* AgIn2 (Ag → Pd substitution at 1 of 8 Ag sites): r2SCAN volume change on forming from the elements -4.61 %, heat of formation -0.0924 eV/atom, energy above competing phases 0.0098 eV/atom
* Cu2Sb with Ni substituted for 2 of the 16 Cu atoms and Bi for 2 of the 8 Sb atoms: r2SCAN volume change on forming from the elements -12.08 %, heat of formation 0.0293 eV/atom, energy above competing phases 0.0780 eV/atom
* Cu3Al (Cu → Ag substitution at 7 of 18 Cu sites): r2SCAN (remark: it fails the test of stability) volume change on forming from the elements -2.63 %, heat of formation -0.0940 eV/atom, energy above competing phases 0.0702 eV/atom
* AuSn4 (Sn → Pb substitution at 3 of 16 Sn sites): r2SCAN volume change on forming from the elements 0.646 %, heat of formation -0.0674 eV/atom, energy above competing phases 0.035 eV/atom
* AuGa2 with Ni substituted for 1 of the 7 Au atoms and Sn for 1 of the 14 Ga atoms: r2SCAN volume change on forming from the elements 0.0412 %, heat of formation -0.229 eV/atom, energy above competing phases 0.013 eV/atom
* PdSn3 with Al on 12 of 24 Sn sites: r2SCAN (remark: it fails the test of stability) volume change on forming from the elements 1.00 %, heat of formation -0.3481 eV/atom, energy above competing phases 0.1581 eV/atom
* Cu6Sn5 (Sn → Al substitution at 2 of 10 Sn sites): r2SCAN volume change on forming from the elements -4.57 %, heat of formation -0.0567 eV/atom, energy above competing phases 0.0465 eV/atom
* Pd2Sn with Ni on 8 of 16 Pd sites: r2SCAN volume change on forming from the elements -14.63 %, heat of formation -0.3533 eV/atom, energy above competing phases 0.0465 eV/atom
* Au8Al3 crystal: r2SCAN volume change on forming from the elements -1.98 %, heat of formation -288 kJ/mol, energy above competing phases -2.1 kJ/mol, Young's modulus 98.1 GPa, bulk modulus 143 GPa, shear modulus 35 GPa
* Ni2Al3 with Zn on 2 of 8 Ni sites and Sb on 6 of 12 Al sites: r2SCAN (remark: it fails the test of stability) volume change on forming from the elements -6.61 %, heat of formation -0.228 eV/atom, energy above competing phases 0.20 eV/atom
* Au7In3 with Cu on 13 of 42 Au sites and Zn on 4 of 18 In sites: r2SCAN (remark: it fails the test of stability) volume change on forming from the elements -4.30 %, heat of formation -0.1495 eV/atom, energy above competing phases 0.0198 eV/atom
* PtGa2: r2SCAN volume change on forming from the elements -2.71 %, heat of formation -182.4 kJ/mol, energy above competing phases -12.6 kJ/mol, Young's modulus 66.7 GPa, bulk modulus 135 GPa, shear modulus 24 GPa
* CuAl (Cu → Ni substitution at 2 of 10 Cu sites): r2SCAN volume change on forming from the elements -0.989 %, heat of formation -0.328 eV/atom, energy above competing phases 0.0101 eV/atom
* CuGa2 with Ag substituted for 2 of the 7 Cu atoms and Al for 7 of the 14 Ga atoms: r2SCAN (remark: it fails the test of stability) volume change on forming from the elements -0.506 %, heat of formation -0.0554 eV/atom, energy above competing phases 0.062 eV/atom
* PtAl with Pd substituted for 1 of the 12 Pt atoms and Ga for 2 of the 12 Al atoms: r2SCAN volume change on forming from the elements -8.23 %, heat of formation -1.032 eV/atom, energy above competing phases 0.0050 eV/atom
* Au7In3 with Bi on 7 of 18 In sites: r2SCAN (remark: it fails the test of stability) volume change on forming from the elements -5.15 %, heat of formation -0.0756 eV/atom, energy above competing phases 0.0292 eV/atom
* NiAl (Ni → Pt substitution at 5 of 10 Ni sites): r2SCAN (remark: it fails the test of stability) volume change on forming from the elements -8.57 %, heat of formation -0.836 eV/atom, energy above competing phases 0.057 eV/atom
* Au5Sn with Fe substituted for 2 of the 20 Au atoms and In for 2 of the 4 Sn atoms: r2SCAN volume change on forming from the elements -3.81 %, heat of formation -0.0186 eV/atom, energy above competing phases 0.0611 eV/atom
* Pd8Al21: r2SCAN volume change on forming from the elements -0.810 %, heat of formation -1569 kJ/mol, energy above competing phases -5.5 kJ/mol
* CuSn (Cu → Au substitution at 4 of 10 Cu sites): r2SCAN volume change on forming from the elements -2.15 %, heat of formation -0.1199 eV/atom, energy above competing phases -0.0067 eV/atom
* Ag3Sn (Sn → Bi substitution at 1 of 6 Sn sites): r2SCAN volume change on forming from the elements -5.59 %, heat of formation 0.00267 eV/atom, energy above competing phases 0.013 eV/atom
* NiIn with Pd substituted for 5 of the 12 Ni atoms and Ga for 6 of the 12 In atoms: r2SCAN (remark: it fails the test of stability) volume change on forming from the elements -4.81 %, heat of formation -0.403 eV/atom, energy above competing phases 0.075 eV/atom
* Cu5Sn4 with Pd on 3 of 15 Cu sites: r2SCAN volume change on forming from the elements -6.62 %, heat of formation -0.158 eV/atom, energy above competing phases 0.0056 eV/atom
* Ni5Sb2 with Zn on 10 of 20 Ni sites and Bi on 2 of 8 Sb sites: r2SCAN (remark: it fails the test of stability) volume change on forming from the elements -10.28 %, heat of formation -0.0560 eV/atom, energy above competing phases 0.1534 eV/atom